Computed values

r²SCAN gives tetragonal AsHSrZn (space group P4/nmm, tetragonal) a ΔE(VB1–VB2) of 0.00 eV.
r²SCAN gives orthorhombic CaCuSSe<sub>2</sub>Y (space group Cmcm, orthorhombic) a ΔE(VB1–VB2) of 0.00 eV.
r2SCAN+rVV10 gives triclinic C<sub>4</sub>H<sub>6</sub>O<sub>6</sub> (space group P-1, triclinic) a ΔE(VB1–VB2) of 0.02 eV.
r²SCAN predicts that triclinic F<sub>2</sub>K<sub>9</sub>O<sub>32</sub>Si<sub>12</sub>Sm<sub>3</sub> (space group P-1, triclinic) has a ΔE(VB1–VB2) of 0.01 eV.